Calculated properties

At the r²SCAN level, ZrVSe4 (P2/m) shows a formation energy of -1.2 eV/atom.